zinc-blende MgSe(1 1 0) surface (F4̄3m) | DD-RSH-CAM, as a correction to r²SCAN | surface ionisation energy by DD-RSH-CAM at the most stable face: 7.47 eV | surface electron affinity by DD-RSH-CAM: 2.92 eV